Simulation summary

Q: What does PET-OMAD-S (machine-learned potential) give for AlGaIn4N6 in Cm?
A: The cell volume V is 331.0 Å³ and the number of atoms in the cell is 24.

Task: estimate the PBE+U result for Co3P2O9 in I4cm.
Answer: cell volume V 742.0 Å³ and number of atoms in the cell 56

Task: estimate the MACE-MPA-0 (machine-learned potential) result for LuScGe2O7 in C2.
Answer: cell volume V (Z = 2) 290.9 Å³

Task: estimate the r2SCAN result for α-W2C in P-3m1.
Answer: cell volume V 37.47 Å³, number of atoms in the cell 3 and volume per atom 12.49 Å³

Q: What does r2SCAN give for SnAg2Ba2 in C2/c?
A: The cell volume V (20 atoms) is 618.6 Å³ and the volume per atom is 30.93 Å³.

Task: estimate the LAK result for Heusler SnAg2Li in Fm-3m.
Answer: cell volume V 317.1 Å³ and number of formula units Z 4

Task: estimate the r2SCAN result for MgCrZr2N4 in I4/mmm.
Answer: cell volume V (Z = 2) 176.6 Å³

Task: estimate the MACE-MPA-0 (machine-learned potential) result for cubic ZrO2 in Fm-3m.
Answer: cell volume V (Z = 4) 137.2 Å³

Task: estimate the PBEsol result for AlW3C2 in P63/mmc.
Answer: cell volume V (Z = 2) 147.9 Å³

Task: estimate the PET-OMat-S+D3(BJ) (machine-learned potential) result for InSb3Te6 in Cm (remark: doubtful).
Answer: cell volume V (20 atoms) 619.9 Å³ and volume per atom 31.00 Å³

Q: What does PET-OMat-S (machine-learned potential) give for Ca4GeTe5 in I4/mmm?
A: The cell volume V is 636.0 Å³, the number of atoms in the cell is 20 and the volume per atom is 31.80 Å³.

Task: estimate the HSE06 result for WCrV4 in P2/m.
Answer: cell volume V 79.01 Å³, number of formula units Z 1 and volume per atom 13.17 Å³